Computed values

Within DFT-PBEsol, MgCdSTe (P3m1) is found to have a unit cell volume of 114.1 Å³, a number of formula units Z of 1 and a volume per atom of 28.54 Å³. trigonal Zn2MgO3 (P3m1) was studied in SevenNet-l3i5 (machine-learned potential), where its unit cell volume equals 74.04 Å³ and its number of formula units Z equals 1. Within revPBE, Zn2SSe (Pmn21) is found to have a unit cell volume of 184.5 Å³, a number of formula units Z of 2 and a volume per atom of 23.07 Å³. Within DFT (r2SCAN), orthorhombic Pt2Cu3Fe4 (Imm2) is found to have a unit cell volume (18 atoms) of 229.8 Å³. monoclinic TaLi5S5 (C2/m) was studied in MACE-MPA-0 (machine-learned potential), where its unit cell volume (Z = 2) equals 405.9 Å³. tetragonal CuFe2Ta3 (P4/mmm) was studied in DFT (r2SCAN), where its unit cell volume (Z = 1) equals 87.45 Å³ and its volume per atom equals 14.58 Å³. trigonal VTaGe (P3m1) was studied in DFT (r2SCAN), where its unit cell volume equals 49.12 Å³ and its number of atoms in the cell equals 3. trigonal AlRe8Ti3 (P3m1) was studied in DFT-PBEsol, where its unit cell volume equals 189.9 Å³ and its number of atoms in the cell equals 12. Within DFT (r2SCAN), tetragonal GaCu2LaP (I4mm) is found to have a unit cell volume of 172.7 Å³ and a number of formula units Z of 2. BiSbS3 (R3m) was studied in PET-OMat-S+D3(BJ) (machine-learned potential), where its unit cell volume (hexagonal axes, Z = 3) equals 370.1 Å³. trigonal VNbSSe3 (P3m1) was studied in rev-vdW-DF2, where its unit cell volume (Z = 1) equals 119.6 Å³. trigonal Re5MoHf3 (P-3m1) was studied in DFT (r2SCAN), where its unit cell volume (Z = 2) equals 310.1 Å³ and its volume per atom equals 17.23 Å³. monoclinic RhPS4 (C2/m) was studied in DFT-PBE, where its unit cell volume equals 570.0 Å³ and its number of atoms in the cell equals 24. rhombohedral NiTe2Br (R-3m) was studied in DFT (r2SCAN), where its unit cell volume (hexagonal axes, 12 atoms) equals 290.9 Å³. monoclinic Al3Hf6CN2 (C2/m) was studied in PET-OMat-S (machine-learned potential), where its unit cell volume (24 atoms) equals 387.2 Å³. Within DFT-PBEsol, monoclinic Cu2CeK2S4 (C2/m) is found to have a unit cell volume of 391.9 Å³ and a number of formula units Z of 2. Within DFT (r2SCAN), cubic SnPtMgLi (F-43m) is found to have a unit cell volume of 268.2 Å³ and a number of formula units Z of 4. Within r²SCAN+D3(BJ), rhombohedral As4Se3 (R-3m) is found to have a unit cell volume (hexagonal axes) of 479.5 Å³ and a number of atoms in the cell of 21. Within DFT-PBE, trigonal Zn3SnO4 (P3m1) is found to have a unit cell volume of 219.1 Å³ and a number of atoms in the cell of 16. Within DFT (r2SCAN), β1-UK2F6 is found to have a unit cell volume (9 atoms) of 137.6 Å³. orthorhombic VMnO4 (Pmc21) was studied in DFT-PBEsol, where its unit cell volume (Z = 2) equals 123.5 Å³. Within DFT (r2SCAN), tetragonal Ag4SiO4 (P42/n) is found to have a unit cell volume (18 atoms) of 261.7 Å³. CoP3 skutterudite was studied in r²SCAN-L, where its unit cell volume (Z = 8) equals 461.8 Å³. MgCdZn4O6 (P2/m) was studied in MACE-MPA-0 (machine-learned potential), where its unit cell volume (12 atoms) equals 128.3 Å³.